DFT results

| Formula | Symmetry | Case | Functional | Remark | G0W0 hole injection barrier from rutile TiO<sub>2</sub> [eV] | G0W0 quasiparticle barrier height min(Φ<sub>e</sub>, Φ<sub>h</sub>) from TiO<sub>2</sub> (rutile) [eV] |
|---|---|---|---|---|---|---|
| Tm7P3S6 | P-31m | (2-1-12) surface, against: TiO2 | band alignment in G0W0 (on r²SCAN's bands) | 4f levels left out | -2.67 | -2.67 |